{"compound": "Y3Ni13B2", "space_group": "#191", "method": "PBE", "volume of the unit cell [Å³]": 232.0, "number of formula units Z": 1}
{"compound": "CoAu2In2", "space_group": "#156", "method": "r2SCAN", "volume of the unit cell [Å³]": 96.17, "number of atoms in the cell": 5, "volume per atom [Å³]": 19.23}
{"compound": "holmium ferrite", "space_group": "#62", "method": "r²SCAN+rVV10", "volume of the unit cell [Å³]": 219.2, "number of formula units Z": 4, "volume per atom [Å³]": 10.96}
{"compound": "Y3CuSnSe7", "space_group": "#173", "method": "r2SCAN", "volume of the unit cell [Å³]": 587.1, "number of atoms in the cell": 24}
{"compound": "In2PAs", "space_group": "#115", "method": "LAK", "volume of the unit cell [Å³]": 113.0, "number of formula units Z": 1, "volume per atom [Å³]": 28.25}
{"compound": "Ca3HgO4", "space_group": "#164", "method": "r²SCAN+rVV10", "volume of the unit cell (8 atoms) [Å³]": 120.8, "volume per atom [Å³]": 15.10}
{"compound": "CaMo2O4", "space_group": "#141", "method": "r²SCAN+U", "volume of the unit cell [Å³]": 357.0, "number of formula units Z": 4}
{"compound": "skippenite (Bi2TeSe2)", "method": "HSE06+D3", "volume of the unit cell (hexagonal axes) [Å³]": 433.9, "number of formula units Z": 3}